Calculations on Ba$_{2}$ReO$_{5}$ in Pnma with DFT-r2SCAN yield a convex hull distance ΔE$_{hull}$ of 0.0 meV atom⁻¹, a cohesive energy E$_{c}$ of 5.81 eV per atom, a crystal density of 7.38 g/cm^3 and a ΔH$_{f}$ (incl. SOC) of -2.581 eV per atom. Calculations on Rb$_{3}$Na$_{3}$CrBr$_{8}$ in C2/m with r2SCAN+U+rVV10 yield a convex hull distance ΔE$_{hull}$ of 47 meV atom⁻¹ and a crystal density of 3.42 g/cm^3. Calculations on C12H24CdCl6N4O2 in P-1 with r2SCAN+rVV10 yield a convex hull distance ΔE$_{hull}$ of 133 meV atom⁻¹, a cohesive energy E$_{c}$ of 4.19 eV per atom and a crystal density of 1.89 g/cm^3. Calculations on CaSn(BO3)2 in R-3 with DFT-r2SCAN yield a convex hull distance ΔE$_{hull}$ of 0.0 meV atom⁻¹, a cohesive energy E$_{c}$ of 6.11 eV per atom, a crystal density of 4.17 g/cm^3 and a ΔH$_{f}$ (incl. SOC) of -2.629 eV per atom. In experiments on it, the density is 4.2 g/cm³ (nordenskiöldine). With r2SCAN+rVV10, we obtain for Tl$_{2}$SrCdCl$_{6}$ in R$\bar{3}$ a convex hull distance ΔE$_{hull}$ of 54 meV atom⁻¹, a cohesive energy E$_{c}$ of 3.35 eV per atom, a crystal density of 4.61 g/cm^3 and a ΔH$_{f}$ (incl. SOC) of -1.724 eV per atom. Calculations on Gd2W2O7 in I41/a with r2SCAN+U yield a convex hull distance ΔE$_{hull}$ of 39 meV atom⁻¹ and a crystal density of 9.38 g/cm^3. With DFT-r2SCAN, we obtain for SrIn$_{2}$O$_{4}$ in Fd$\bar{3}$m a convex hull distance ΔE$_{hull}$ of 60 meV atom⁻¹, a cohesive energy E$_{c}$ of 4.75 eV per atom and a crystal density of 5.96 g/cm^3. With r2SCAN+rVV10, we obtain for TlCm$_{5}$Se$_{8}$ in I$\bar{4}$ a convex hull distance ΔE$_{hull}$ of 29 meV atom⁻¹, a cohesive energy E$_{c}$ of 5.07 eV per atom, a crystal density of 9.80 g/cm^3, a net magnetic moment of 7 μB per formula unit and a ΔH$_{f}$ (incl. SOC) of -1.842 eV per atom. Calculations on RbGeNbS5 in P-1 with r2SCAN+rVV10 yield a convex hull distance ΔE$_{hull}$ of 17 meV atom⁻¹, a cohesive energy E$_{c}$ of 4.36 eV per atom and a crystal density of 3.42 g/cm^3. With DFT-r2SCAN, we obtain for Fr$_{2}$AmO$_{3}$ in Cmc2$_{1}$ a convex hull distance ΔE$_{hull}$ of 0.0 meV atom⁻¹, a crystal density of 8.20 g/cm^3 and a ΔH$_{f}$ (incl. SOC) of -2.205 eV per atom. Calculations on Cd2As3I in C2/c with r2SCAN+rVV10 yield a convex hull distance ΔE$_{hull}$ of 0.0 meV atom⁻¹, a cohesive energy E$_{c}$ of 2.51 eV per atom, a crystal density of 6.00 g/cm^3 and a ΔH$_{f}$ (incl. SOC) of -0.289 eV per atom. Calculations on C19H14IN in P-1 with r2SCAN+rVV10 yield a convex hull distance ΔE$_{hull}$ of 210 meV atom⁻¹, a cohesive energy E$_{c}$ of 5.27 eV per atom, a crystal density of 1.75 g/cm^3 and a ΔH$_{f}$ (incl. SOC) of 0.033 eV per atom. With r2SCAN+rVV10, we obtain for LiAlP$_{2}$S$_{6}$ in C2/c a convex hull distance ΔE$_{hull}$ of 7 meV atom⁻¹, a cohesive energy E$_{c}$ of 3.86 eV per atom and a crystal density of 2.34 g/cm^3. Calculations on K$_{2}$NaPuO$_{5}$ in Immm with DFT-r2SCAN yield a convex hull distance ΔE$_{hull}$ of 68 meV atom⁻¹, a cohesive energy E$_{c}$ of 4.43 eV per atom, a crystal density of 4.55 g/cm^3 and a ΔH$_{f}$ (incl. SOC) of -2.252 eV per atom. With DFT-r2SCAN, we obtain for RbTl$_{2}$SbO$_{4}$ in Cm a convex hull distance ΔE$_{hull}$ of 73 meV atom⁻¹, a cohesive energy E$_{c}$ of 3.63 eV per atom, a crystal density of 6.26 g/cm^3 and a ΔH$_{f}$ (incl. SOC) of -1.233 eV per atom. With r2SCAN+U, we obtain for MgFe3(PO4)3 in P1 a convex hull distance ΔE$_{hull}$ of 89 meV atom⁻¹ and a crystal density of 3.04 g/cm^3. Calculations on Ba$_{2}$NbVO$_{6}$ in I4/mmm with r2SCAN+U yield a convex hull distance ΔE$_{hull}$ of 0.0 meV atom⁻¹ and a crystal density of 6.43 g/cm^3. Calculations on TlCuScCl$_{6}$ in C2 with r2SCAN+U+rVV10 yield a convex hull distance ΔE$_{hull}$ of 38 meV atom⁻¹, a crystal density of 3.59 g/cm^3 and a ΔH$_{f}$ (incl. SOC) of -1.545 eV per atom. Calculations on Ag$_{2}$IrF$_{7}$ in C2/c with DFT-r2SCAN yield a convex hull distance ΔE$_{hull}$ of 70 meV atom⁻¹, a cohesive energy E$_{c}$ of 3.35 eV per atom, a crystal density of 6.49 g/cm^3 and a ΔH$_{f}$ (incl. SOC) of -1.469 eV per atom. With r2SCAN+rVV10, we obtain for Ac4N2S3 in Pnnm a convex hull distance ΔE$_{hull}$ of 0.0 meV atom⁻¹, a cohesive energy E$_{c}$ of 5.94 eV per atom, a crystal density of 7.39 g/cm^3 and a ΔH$_{f}$ (incl. SOC) of -2.141 eV per atom. With DFT-r2SCAN, we obtain for Li2SrPH in Cmcm a convex hull distance ΔE$_{hull}$ of 11 meV atom⁻¹, a cohesive energy E$_{c}$ of 3.01 eV per atom and a crystal density of 2.73 g/cm^3. Calculations on Cs$_{2}$PbHgF$_{6}$ in Fm$\bar{3}$m with DFT-r2SCAN yield a convex hull distance ΔE$_{hull}$ of 3 meV atom⁻¹, a cohesive energy E$_{c}$ of 3.45 eV per atom, a crystal density of 6.28 g/cm^3 and a ΔH$_{f}$ (incl. SOC) of -2.412 eV per atom. Calculations on Cs2BaZnF6 in Fm-3m with DFT-r2SCAN yield a convex hull distance ΔE$_{hull}$ of 38 meV atom⁻¹, a cohesive energy E$_{c}$ of 4.22 eV per atom and a crystal density of 5.01 g/cm^3. Calculations on CsIn$_{2}$Cl$_{3}$ in Pmc2$_{1}$ with r2SCAN+rVV10 yield a convex hull distance ΔE$_{hull}$ of 92 meV atom⁻¹, a cohesive energy E$_{c}$ of 3.09 eV per atom and a crystal density of 3.98 g/cm^3.